formula & symmetry & case & method & remark & result \\
\hline
tetragonal La8Ir5Pd (100) surface & I-4, #82 & IrPd-terminated, with 2 La beneath & DFT-r2SCAN & - & work function 2.62 eV \\
Ba2BeN2 & I4/mmm & - & AFQMC on cohesion (against r2SCAN) & - & correction by AFQMC to the cohesive energy -0.13 eV per atom \\
MgAg14Au & Amm2 & - & DFT-r2SCAN & - & mean Bader basin volume (Mg) 6.2 Å³; mean Bader basin volume (Ag) 17.8 Å³; mean Bader basin volume (Au) 22.2 Å³ \\
tetragonal Ti3WRu4 & P4/mmm, #123 & - & PET-OMat-S (machine-learned potential) & without LO-TO splitting & top optical phonon 348 cm⁻¹ \\